Simulation summary

Sc4GeSe2Te (P2/m)
functional: r2SCAN
lowest Γ-point phonon frequency excluding acoustic modes (imaginary reported as negative): 84.63 cm-1

orthorhombic IrZr (Cmcm, orthorhombic)
functional: r2SCAN
bulk modulus: 200 GPa

Cs2Np2O7 (C2/m)
functional: r2SCAN
hull distance: 0.0 meV per atom
cohesive energy: 5.57 eV per atom
D_calc: 6.61 g/cm³
formation enthalpy with spin-orbit coupling: -2.878 eV per atom

orthorhombic ZnCa2O3 (Pnma, orthorhombic)
functional: GW (G₀W₀@r2SCAN)
calculated smallest valence-to-conduction band gap at the same k-point: 4.914 eV

ThNI (P4/nmm), (001) surface, ending in I over Th, from the bulk band edges
functional: r2SCAN+rVV10
surface electron affinity: 3.14 eV

triclinic Pt6BaB3 (P1, triclinic)
functional: r2SCAN
average Bader volume per Ba atom: 22.8 Å3
average Bader volume per Pt atom: 20.1 Å3
average Bader volume per B atom: 6.9 Å3

TiVC2 (P63/mmc)
functional: r2SCAN
interband part of Im ε(ω) at a photon energy of 0.5 eV: 15
interband part of Im ε(ω) at a photon energy of 0.75 eV: 13
interband part of Im ε(ω) at a photon energy of 1 eV: 16
interband part of Im ε(ω) at a photon energy of 1.25 eV: 28
interband part of Im ε(ω) at a photon energy of 1.5 eV: 40
interband part of Im ε(ω) at a photon energy of 2 eV: 26

orthorhombic copper selenophosphate (Pmn2_1, orthorhombic), substitutional Sn impurity at the Cu site (site 1 of 2), substituted fraction x = 1/12
functional: rVV10
remark: doubtful: it includes the strain energy of another functional's geometry
energy of substitution: 0.61 eV